HfPdPt6 in P4/mmm was studied in r²SCAN, where its ηQ(Hf) equals 0.00, its Vzz(Pd) equals -3.37 ×10²¹ V/m² and its ηQ(Pd) equals 0.00.

Within r²SCAN+U, Cs2Mn3InF12 in #166 is found to have a ηQ(In) of 0.00, an absolute value of eQV_zz/h at the indium nucleus of 69.7 MHz and a max. NQR freq. (In) of 11.6 MHz.

BaSr2CaCu in P4/mmm was studied in r²SCAN, where its ηQ(Ca) equals 0.00, its absolute value of eQV_zz/h at the calcium nucleus equals 2.77 MHz, its max. NQR freq. (Ca) equals 0.594 MHz, its Vzz(Cu) equals -0.18 ×10²¹ V/m², its ηQ(Cu) equals 0.00 and its absolute value of eQV_zz/h at the copper nucleus equals 0.972 MHz.

Within r²SCAN, HfPt5Sb in #123 is found to have a ηQ(Hf) of 0.00, a Vzz(Sb) of -1.22 ×10²¹ V/m² and a ηQ(Sb) of 0.00.

ZnSc2S4 thiospinel was studied in r²SCAN, where its ηQ(S) equals 0.00, its absolute value of eQV_zz/h at the sulfur nucleus equals 9.22 MHz and its max. NQR freq. (S) equals 4.61 MHz.

Within r²SCAN, ScHf4TaGe4 in #83 is found to have a ηQ(Ta) of 0.00, an absolute value of eQV_zz/h at the tantalum nucleus of 217 MHz, a max. NQR freq. (Ta) of 46.4 MHz, a Vzz(Ge) of 6.91 ×10²¹ V/m², a ηQ(Ge) of 0.11 and an absolute value of eQV_zz/h at the germanium nucleus of 32.8 MHz.

Within r²SCAN, NaLiIrCl6 in #163 is found to have a ηQ(Cl) of 0.21, an absolute value of eQV_zz/h at the chlorine nucleus of 41.1 MHz and a max. NQR freq. (Cl) of 20.7 MHz.

Within r²SCAN, W5RhIr6 in Immm is found to have a ηQ(Rh) of 0.96.

Within r²SCAN+U, RbMg4Mn6O15 in #229 is found to have a ηQ(Mn) of 0.00, an absolute value of eQV_zz/h at the manganese nucleus of 15.5 MHz and a max. NQR freq. (Mn) of 4.66 MHz.

Within r²SCAN, CoAuSn4 in #123 is found to have a ηQ(Co) of 0.00, a Vzz(Sn) of -11.0 ×10²¹ V/m² and a ηQ(Sn) of 0.84.

Within r²SCAN, MgTiRh2 in #123 is found to have a ηQ(Rh) of 0.00.

Within r²SCAN+U, quadruple perovskite CeCu3Mn4O12 is found to have a ηQ(Mn) of 0.00, an absolute value of eQV_zz/h at the manganese nucleus of 7.89 MHz, a max. NQR freq. (Mn) of 2.37 MHz, a Vzz(O) of -6.60 ×10²¹ V/m², a ηQ(O) of 0.89 and an absolute value of eQV_zz/h at the oxygen nucleus of 4.08 MHz.